| Crystal | Space group | measured | Theory | Remark | Result |
|---|---|---|---|---|---|
| indium monosulfide (InS) | Pnnm | heat capacity 48.1 J/(mol K) (298 K), standard entropy 16.5 cal/(mol K) (298 K) | DFT (PBEsol) | doubtful: it relaxed to a cell whose proportions differ from the given one's by over 8% | mean linear thermal expansion coefficient at 300 K 2.946 10⁻⁶/K; mean Grüneisen parameter at 300 K 0.137; heat capacity at constant pressure at 300 K 46.56 J/(mol K); entropy at 298.15 K 71.16 J/(mol K) |
| Al18Ni3Co5 | Cm | - | DFT (r2SCAN) | - | energy above hull 7 meV/atom; cohesive energy 4.39 eV/atom; states at Fermi level 0.19 per eV per atom; unenhanced Sommerfeld coefficient 11.4 mJ/(mol K²); density 4.50 g/cm³ |
| IrCoY7Te2 | Cm | - | PBEsol+DMFT | - | electronic heat capacity coefficient γ 22.40 mJ/(mol K²) |
| Rb2CrI6 | Fm-3m | - | r2SCAN+U+rVV10 | - | energy above hull 42 meV/atom; states at Fermi level 0.69 per eV per atom; unenhanced Sommerfeld coefficient 14.76 mJ/(mol K²); density 4.71 g/cm³; formation energy with spin-orbit coupling -0.984 eV/atom |
| MgThGd2 | P4/mmm | - | DFT (r2SCAN) | - | energy above hull 18 meV/atom; cohesive energy 3.95 eV/atom; states at Fermi level 0.67 per eV per atom; unenhanced Sommerfeld coefficient 6.32 mJ/(mol K²); density 7.88 g/cm³; formation energy with spin-orbit coupling -0.030 eV/atom |
| SnZrMg | Pnma | - | DFT (r2SCAN) | - | energy above hull 67 meV/atom; cohesive energy 3.93 eV/atom; states at Fermi level 0.38 per eV per atom; unenhanced Sommerfeld coefficient 2.70 mJ/(mol K²); density 5.88 g/cm³; formation energy with spin-orbit coupling -0.377 eV/atom |
| Y4RuCu2In | R-3m | - | DFT (r2SCAN) | - | energy above hull 27 meV/atom; cohesive energy 4.49 eV/atom; states at Fermi level 0.49 per eV per atom; unenhanced Sommerfeld coefficient 9.12 mJ/(mol K²); density 6.60 g/cm³ |
| Ti2Ta2CN3 | P3m1 | - | PBEsol+DMFT | - | electronic heat capacity coefficient γ 18.640 mJ/(mol K²) |
| Al4GaPt3Y2 | P-4m2 | - | DFT (r2SCAN) | - | energy above hull 47 meV/atom; cohesive energy 5.31 eV/atom; states at Fermi level 0.56 per eV per atom; unenhanced Sommerfeld coefficient 13.3 mJ/(mol K²); density 8.48 g/cm³; formation energy with spin-orbit coupling -1.055 eV/atom |
| Ga2IrLa | P21/m | - | DFT (r2SCAN) | - | energy above hull 44 meV/atom; cohesive energy 4.97 eV/atom; states at Fermi level 0.59 per eV per atom; unenhanced Sommerfeld coefficient 5.56 mJ/(mol K²); density 9.63 g/cm³; formation energy with spin-orbit coupling -0.785 eV/atom |
| Y4PuSe5 | Immm | - | DFT (r2SCAN) | - | energy above hull 1 meV/atom; cohesive energy 5.24 eV/atom; states at Fermi level 0.54 per eV per atom; unenhanced Sommerfeld coefficient 12.8 mJ/(mol K²); density 6.81 g/cm³; formation energy with spin-orbit coupling -1.991 eV/atom |
| Pt8CoMn2 | C2/m | - | DFT (r2SCAN) | - | energy above hull 78 meV/atom; cohesive energy 5.49 eV/atom; states at Fermi level 0.72 per eV per atom; unenhanced Sommerfeld coefficient 18.6 mJ/(mol K²); density 17.61 g/cm³; formation energy with spin-orbit coupling -0.320 eV/atom |
| Cu4BaSi2 | Cmmm | - | DFT (r2SCAN) | - | energy above hull 79 meV/atom; cohesive energy 4.03 eV/atom; states at Fermi level 0.39 per eV per atom; unenhanced Sommerfeld coefficient 6.44 mJ/(mol K²); density 5.93 g/cm³ |
| Zr2Si | I4/mmm | Zr2Si (Al2Cu type, I4/mcm): density 6.04 g/cm³ | DFT (r2SCAN) | - | energy above hull 99 meV/atom; cohesive energy 6.08 eV/atom; states at Fermi level 0.54 per eV per atom; unenhanced Sommerfeld coefficient 3.84 mJ/(mol K²); density 5.98 g/cm³ |
| Mn7AuN2 | P4/mmm | - | DFT (r2SCAN) | - | energy above hull 0.0 meV/atom; cohesive energy 3.97 eV/atom; states at Fermi level 0.28 per eV per atom; unenhanced Sommerfeld coefficient 6.7 mJ/(mol K²); density 7.93 g/cm³; formation energy with spin-orbit coupling -0.421 eV/atom |
| Bi4Mg2Ba3 | C2/m | - | r2SCAN+rVV10 | - | energy above hull 5 meV/atom; cohesive energy 3.21 eV/atom; states at Fermi level 0.13 per eV per atom; unenhanced Sommerfeld coefficient 2.79 mJ/(mol K²); density 6.48 g/cm³; formation energy with spin-orbit coupling -0.919 eV/atom |
| HfAg4Zn5 | P4/mmm | - | DFT (r2SCAN) | - | energy above hull 46 meV/atom; cohesive energy 2.59 eV/atom; states at Fermi level 0.33 per eV per atom; unenhanced Sommerfeld coefficient 7.8 mJ/(mol K²); density 9.75 g/cm³; formation energy with spin-orbit coupling -0.074 eV/atom |
| hafnium ditelluride (HfTe2) | R-3m | - | r2SCAN+rVV10 | - | energy above hull 12 meV/atom; cohesive energy 4.87 eV/atom; states at Fermi level 0.15 per eV per atom; unenhanced Sommerfeld coefficient 1.05 mJ/(mol K²); density 7.56 g/cm³; formation energy with spin-orbit coupling -0.965 eV/atom |
| Ir2CoAl4 | P4/mmm | - | PBEsol+DMFT | - | electronic heat capacity coefficient γ 11.459 mJ/(mol K²) |
| NbVS5 | P21/m | - | PBEsol+DMFT | - | electronic heat capacity coefficient γ 8.771 mJ/(mol K²) |
| GaCu2BSe4 | I-4 | - | PET-OMAD-S (machine-learned potential) | - | mean linear thermal expansion coefficient at 300 K 7.617 10⁻⁶/K; mean Grüneisen parameter at 300 K 0.923; heat capacity at constant pressure at 300 K 180.96 J/(mol K); entropy at 298.15 K 256.40 J/(mol K) |
| Rh4La3Si4 | Immm | - | DFT (r2SCAN) | - | energy above hull 12 meV/atom; cohesive energy 5.82 eV/atom; states at Fermi level 0.49 per eV per atom; unenhanced Sommerfeld coefficient 12.6 mJ/(mol K²); density 7.25 g/cm³ |
| Al2PrSi2 | P-3m1 | - | DFT (r2SCAN) | - | energy above hull 7 meV/atom; states at Fermi level 0.34 per eV per atom; unenhanced Sommerfeld coefficient 4.05 mJ/(mol K²); density 3.91 g/cm³ |
| CuInSnSe4 | Imma | - | hybrid HSE06, quasi-harmonic to first order, at constant pressure, with the electrons' part, if any | - | heat capacity at constant pressure at 300 K by HSE06 170.8 J/(mol K) |
| Ca3GaGe2 | Pnma | - | DFT (r2SCAN) | - | energy above hull 62 meV/atom; cohesive energy 3.47 eV/atom; states at Fermi level 0.51 per eV per atom; unenhanced Sommerfeld coefficient 7.20 mJ/(mol K²); density 3.63 g/cm³ |
| NbVMn4 | F-43m | - | DFT (r2SCAN) | - | energy above hull 148 meV/atom; cohesive energy 3.95 eV/atom; states at Fermi level 0.71 per eV per atom; unenhanced Sommerfeld coefficient 10.08 mJ/(mol K²); density 7.29 g/cm³ |
| AlCu6Ti5 | Immm | - | PBEsol+DMFT | - | electronic heat capacity coefficient γ 68.48 mJ/(mol K²) |
| Co3Fe3Ge2 | Pmmm | - | DFT (r2SCAN) | - | energy above hull 70 meV/atom; cohesive energy 4.59 eV/atom; states at Fermi level 0.30 per eV per atom; unenhanced Sommerfeld coefficient 5.68 mJ/(mol K²); density 8.75 g/cm³ |
| Pt4TaZr | C2/m | - | DFT (r2SCAN) | - | energy above hull 22 meV/atom; cohesive energy 7.02 eV/atom; states at Fermi level 0.28 per eV per atom; unenhanced Sommerfeld coefficient 3.90 mJ/(mol K²); density 17.33 g/cm³; formation energy with spin-orbit coupling -0.932 eV/atom |
| Cu3Pb2Cl8 | C2/m | - | r2SCAN+rVV10 | - | energy above hull 80 meV/atom; cohesive energy 3.22 eV/atom; states at Fermi level 0.62 per eV per atom; unenhanced Sommerfeld coefficient 19.0 mJ/(mol K²); density 4.74 g/cm³ |
| Ti4PdCu | Cmmm | - | PBEsol+DMFT | - | electronic heat capacity coefficient γ 9.246 mJ/(mol K²) |
| Y4SiAsS2 | P2/m | - | DFT (r2SCAN) | - | energy above hull 18 meV/atom; cohesive energy 5.59 eV/atom; states at Fermi level 0.21 per eV per atom; unenhanced Sommerfeld coefficient 4.00 mJ/(mol K²); density 4.67 g/cm³ |